DFT results

Nb2InC (P-3m1) by r²SCAN → net magnetic moment 0.00 μB per formula unit
Y5Bi3 (P6_3/mcm) by r²SCAN+rVV10 → net magnetic moment 1.26 μB per formula unit
CrRh3 (Pm-3m) by MN15-L (remark: doubtful; other calculations of this phase find no net moment) → net magnetic moment 2.12 μB per formula unit
Mn2Fe4HgGe (R-3m) by GGA-PBE (remark: not the ground state) → net magnetic moment 11.46 μB per formula unit
Hf2FeIn (P4/mmm) by PBEsol+SOC → net magnetic moment 0.68 μB per formula unit
BaZnSbTe4 (Pccm) by r²SCAN → net magnetic moment 0.00 μB per formula unit
Fe3Se4 (Fd-3m) by GGA-PBEsol (remark: not the ground state) → net magnetic moment 3.72 μB per formula unit
Ni2GaO4 (Fd-3m) by PBE+U → net magnetic moment 3.00 μB per formula unit
Th2Tl (I4/mcm) by r²SCAN → net magnetic moment 0.00 μB per formula unit
KFePO4 (I-4) by r²SCAN+rVV10 → net magnetic moment 0.00 μB per formula unit
Hf4Fe4Ge7 (I4/mmm) by r²SCAN → net magnetic moment 0.00 μB per formula unit
MoI2 (Cmce) by r²SCAN+rVV10 → net magnetic moment 0.00 μB per formula unit
Sr3Sc4O9 (R3) by GGA-PBEsol → net magnetic moment 0.00 μB per formula unit
SnONH (R3m) by HSE06+D3 → net magnetic moment 0.00 μB per formula unit
YMn3Ga4O12 (Im-3) by r²SCAN+rVV10 (remark: not the ground state) → net magnetic moment 12.0 μB per formula unit
KPO3 (Pbcm) by r²SCAN → net magnetic moment 0.00 μB per formula unit